PBEsol run on V2CrMo3Mn6 [I4mm, tetragonal], P = 1.5 GPa finished: volume = 12.0 Å³/atom
r2SCAN+rVV10 run on SrSbAs [Cm, monoclinic] finished: electrons per atom (filled shells, Sb 5s) = 1.8, band centre from the Fermi level (filled shells, Sb 5s) = -9.35 eV, electrons per atom (filled shells, Sb 5p) = 3.7, band centre from the Fermi level (filled shells, Sb 5p) = -2.83 eV, electrons per atom (filled shells, As 4s) = 1.8, band centre from the Fermi level (filled shells, As 4s) = -10.88 eV
r2SCAN with HSE06 band edges run on Cu2HgO4 [I41/a, tetragonal], point defect Cu_Hg, Δμ from equilibrium with the host's decomposition products finished: formation energy with Fermi level at valence band top (charge -1) = 2.52 eV
PBEsol run on La3TaO7 [C2221, orthorhombic] finished: volume = 14.9 Å³/atom
PBEsol+DMFT at 600 K with a fixed double counting run on V2Fe3RuBeSi [Pmm2, orthorhombic], double counting: fixed, bands: pbesol, kelvin: 600 finished: magnetic ions' share of the states at the poorer edge of the gap by DMFT, taken as 0 if there is no gap or a wide band sets it = 0.00 %
r2SCAN run on CaYNi2In4 [Amm2] finished: formation energy = -0.48 eV/atom
r2SCAN+rVV10 run on Ge2Se3 [P21/c, monoclinic] finished: volume = 26.4 Å³/atom
r2SCAN run on HoOsB2 [Pnma, orthorhombic] finished: unscreened plasma energy of free electrons = 2.00 eV, least unscreened plasma energy over polarisations = 1.76 eV, lowest plasmon = 20.78 eV, sunlight absorbed by an opaque piece = 52 %, daylight through a 10 nm film = 24 %, width of hyperbolic range = 0.00 eV
WC run on terbium oxysulfide (Tb2O2S) [P-3m1, trigonal] finished: density of states within about 0.2 eV of the Fermi level = 2.662 states/eV per atom, spin polarisation near the Fermi level = -100 %, largest spin moment on one atom = 5.905 μB [experiment: ordered moment 8.36 μB (for Tb, 1.5 K)]
r2SCAN run on Ta6NbRh [Amm2, orthorhombic] finished: states at the Fermi level per eV per atom of its element (Ta 5d) = 0.65, states at the Fermi level per eV per atom of its element (Nb 4d) = 0.59, states at the Fermi level per eV per atom of its element (Rh 4d) = 0.25
r2SCAN+U run on LaTiSi2O7 [C2, monoclinic] finished: effective density of valence states at 300 K = 1.8e+21 per cm³, distance to the next valence band of its spin = 2.38 eV, distance to the valence top of the other spin = 2.44 eV
r2SCAN run on BaSrPd2Zn2 [P-3m1, trigonal] finished: bulk modulus = 51 GPa
HSE06 + spin-orbit coupling run on BaYCuSeS2 [Cmcm, orthorhombic] finished: undoped conductivity over relaxation time (a, 900 K) = 4.4e-05 ×10¹⁸ per Ω m s, undoped conductivity over relaxation time (b, 900 K) = 1.4e-05 ×10¹⁸ per Ω m s, undoped conductivity over relaxation time (c, 900 K) = 2.2e-05 ×10¹⁸ per Ω m s
r2SCAN with HSE06 band edges run on Mg3Si6P8 [P4332, cubic], point defect S_P, atomic position 24e: 0.11, 0.14, 0.38 finished: transition level above valence band (+1/-1) = 2.04 eV, transition level below conduction band (+1/-1) = 0.65 eV
r2SCAN run on Sr2PdPt3 [R-3m, rhombohedral] finished: theoretical band gap = 0.00 eV
Boltzmann equation in PET-MAD, on a structure that the potential relaxed and DFT didn't run on Be2B2O5 [P21], temperature: 300 finished: mean lattice thermal conductivity at 300 K by the Boltzmann equation in a learned potential = 81.18 W/(m K), lattice thermal conductivity in its best direction at 300 K by the Boltzmann equation in a learned potential = 106.55 W/(m K), lattice thermal conductivity in its worst direction at 300 K by the Boltzmann equation in a learned potential = 66.49 W/(m K), ratio of the best direction's lattice thermal conductivity to the worst's at 300 K by the Boltzmann equation in a learned potential = 1.60, mean lattice thermal conductivity with one isotope of each element at 300 K by the Boltzmann equation in a learned potential = 82.39 W/(m K), mean width of the phonons, as a share of their frequency, at 300 K by the Boltzmann equation in a learned potential = 0.29 %
r2SCAN run on RhRuO4 [Cmmm], 99Ru Mössbauer spectrum finished: isomer shift against Ru metal (Ru) = -0.10 mm/s, quadrupole coupling (Ru) = -1.21 mm/s, field gradient Vzz (Ru) = -15.7 ×10²¹ V/m², field gradient's asymmetry (Ru) = 0.67
r2SCAN run on V2AuGa [P4/nmm, tetragonal] finished: mean Bader charge (V) = 0.69 e, mean Bader charge (Au) = -0.76 e, mean Bader charge (Ga) = -0.62 e
r2SCAN run on Sr4CaGe3 [I4/mcm, tetragonal] finished: magnetic moment = 0.00 μB/atom
r2SCAN run on KCu2NbS4 [Ama2, orthorhombic] finished: largest longitudinal e = 0.32 C/m², size of hydrostatic d = 1.8 pC/N
r2SCAN run on PbGe(BO3)2 [R-3, rhombohedral] finished: field gradient Vzz (Pb) = -13.0 ×10²¹ V/m², field gradient's asymmetry (Pb) = 0.00, field gradient Vzz (Ge) = 1.07 ×10²¹ V/m², field gradient's asymmetry (Ge) = 0.00, quadrupole coupling size (Ge) = 5.08 MHz, highest NQR line (Ge) = 0.846 MHz
r2SCAN run on Sc3Au4Zn2 [Amm2, orthorhombic] finished: states at the Fermi level = 0.69 per eV per atom
r2SCAN run on Ti2Pt2InBi [I-42d, tetragonal], 600 K finished: lattice thermal conductivity within one 100 nm grain (a) = 2.4 W/(m K), lattice thermal conductivity within one 100 nm grain (b) = 2.4 W/(m K), lattice thermal conductivity within one 100 nm grain (c) = 2.2 W/(m K)
r2SCAN+SOC run on CdHg2Zn2Se5 [I-4m2], +2% biaxial strain in the (001) plane, other dimensions held finished: theoretical band gap = 0.29 eV